Computed values

Within r²SCAN+rVV10, CrCsS4Sr in P21/m, #11 is found to have a calculated whole band gap of the insulating spin of 1.77 eV.